1. Ag3(SO4)F (space group P-43m): r2SCAN+SOC (remark: The undoped crystal's own electrons and holes change the coefficient by 10 μV/K or more up to 10¹⁸ per cm³ at 900 K, and the second set's often at heavier doping and lower temperature too. Those values hang on the gap, and on giving electrons and holes the same relaxation time. r2SCAN usually makes a gap too narrow. HSE06 gives these bands a gap of 2.55 eV) intrinsic carrier density at 900 K 1.1e+17 cm⁻³
2. antiperovskite Ho3AlC: r2SCAN+SOC (remark: The undoped crystal's own electrons and holes change the coefficient by 10 μV/K or more up to 10²⁰ per cm³ at 300 K, up to 10²¹ at 600 K and up to 10²¹ at 900 K, and the second set's often at heavier doping and lower temperature too. Those values, of which some even have their sign reversed, hang on the overlap, and on giving electrons and holes the same relaxation time. r2SCAN can close a real gap. In the DFT code and without spin-orbit coupling, HSE06 gives these bands no gap) intrinsic carrier density at room temperature 1e+20 cm⁻³, intrinsic carrier density at 600 K 1.9e+20 cm⁻³, intrinsic carrier density at 900 K 3.4e+20 cm⁻³